DFT results

Calculations on CsAgInF6 (Imma) with r²SCAN yield an electron density of states mass of 7.1 m_e, an effective density of conduction states at 300 K of 4.7e+20 per cm³, a distance to the next conduction band of its spin of 3.53 eV, a hole mass of 7.0 m_e, a hole density of states mass of 6.0 m_e and an effective density of valence states at 300 K of 3.7e+20 per cm³. Calculations on lanthanum formate (R3m) with r²SCAN yield an electron density of states mass of 3.6 m_e, an effective density of conduction states at 300 K of 1.7e+20 per cm³, a distance to the next conduction band of 0.00 eV, a hole mass of 2.6 m_e, a hole density of states mass of 16 m_e and an effective density of valence states at 300 K of 1.6e+21 per cm³. Calculations on Na2TlHgF8 (P-1) with r²SCAN yield an electron density of states mass of 25 m_e, an effective density of conduction states at 300 K of 3.1e+21 per cm³, a distance to the next conduction band of its spin of 2.02 eV, a hole density of states mass of 21 m_e, an effective density of valence states at 300 K of 2.4e+21 per cm³ and a distance to the next valence band of its spin of 0.45 eV. Calculations on Hf2MoO6 (P-1) with r²SCAN+U yield an electron density of states mass of 2.9 m_e, an effective density of conduction states at 300 K of 1.2e+20 per cm³, a distance to the next conduction band of its spin of 1.61 eV, a distance to the conduction bottom of the other spin of 0.76 eV, a hole mass of 2.1 m_e and a hole density of states mass of 2.3 m_e. Calculations on Ac2CoSnO6 (C2/m) with r²SCAN+U yield an electron density of states mass of 0.89 m_e, an effective density of conduction states at 300 K of 2.1e+19 per cm³, a distance to the next conduction band of its spin of 0.04 eV, a hole mass of 1.0 m_e, a hole density of states mass of 1.8 m_e and an effective density of valence states at 300 K of 6.1e+19 per cm³. With r²SCAN+rVV10, we obtain for Cs3Tb2YTe6 (C2/m) an electron density of states mass of 1.2 m_e, an effective density of conduction states at 300 K of 3.3e+19 per cm³, a distance to the next conduction band of 0.28 eV, a hole mass of 0.53 m_e, a hole density of states mass of 1.1 m_e and an effective density of valence states at 300 K of 2.9e+19 per cm³. Calculations on Na3PtPu3S8 (R-3m) with r²SCAN yield an electron density of states mass of 0.88 m_e, an effective density of conduction states at 300 K of 2.1e+19 per cm³, a distance to the next conduction band of its spin of 0.80 eV, a distance to the conduction bottom of the other spin of 0.12 eV, a hole density of states mass of 21 m_e and an effective density of valence states at 300 K of 2.5e+21 per cm³. Calculations on Na2MoS4 (P2_1/m) with r²SCAN+rVV10 yield an electron density of states mass of 1.0 m_e, an effective density of conduction states at 300 K of 2.5e+19 per cm³, a distance to the next conduction band of 0.46 eV, a hole mass of 1.5 m_e, a hole density of states mass of 2.5 m_e and an effective density of valence states at 300 K of 9.6e+19 per cm³. Calculations on C4H6ON2S2 (P-1) with r²SCAN+rVV10 yield an electron density of states mass of 3.1 m_e, an effective density of conduction states at 300 K of 1.4e+20 per cm³, a distance to the next conduction band of 0.18 eV, a hole mass of 3.5 m_e, a hole density of states mass of 4.6 m_e and an effective density of valence states at 300 K of 2.5e+20 per cm³. Calculations on CsKBr2F2 (I4mm) with r²SCAN+rVV10 yield an electron density of states mass of 1.7 m_e, an effective density of conduction states at 300 K of 5.6e+19 per cm³, a distance to the next conduction band of 2.74 eV, a hole mass of 2.3 m_e, a hole density of states mass of 8.1 m_e and an effective density of valence states at 300 K of 5.8e+20 per cm³. Calculations on CaPbTi2O6 (Amm2) with r²SCAN yield an electron density of states mass of 3.2 m_e, an effective density of conduction states at 300 K of 1.5e+20 per cm³, a distance to the next conduction band of 1.12 eV, a hole mass of 1.2 m_e, a hole density of states mass of 2.9 m_e and an effective density of valence states at 300 K of 1.2e+20 per cm³. With r²SCAN+rVV10, we obtain for C4H10Cl4HfSe2 (P2_1) an electron density of states mass of 15 m_e, an effective density of conduction states at 300 K of 1.4e+21 per cm³, a distance to the next conduction band of 0.00 eV, a hole mass of 2.5 m_e, a hole density of states mass of 3.7 m_e and an effective density of valence states at 300 K of 1.8e+20 per cm³.